Calculated properties

Formula & Space group & Functional & Result \\
\hline
Ag1 S4 Tl1 Zn2 & I-42m & MACE-MPA-0 (machine-learned potential) & cell volume (Z = 2) 368.4 Å³; volume per atom 23.03 Å³ \\
Co1 Nb3 Rh1 V3 & R3 & HISS & unit cell volume (hexagonal axes, 24 atoms) 349.3 Å³; volume per atom 14.56 Å³ \\
Ac1 Ba2 Pb1 & Fm-3m & r2SCAN+rVV10 & cell volume 677.3 Å³; number of atoms in the cell 16 \\
I4 Mg1 Pb1 & C2/m & r2SCAN+rVV10 & unit-cell volume (12 atoms) 464.5 Å³ \\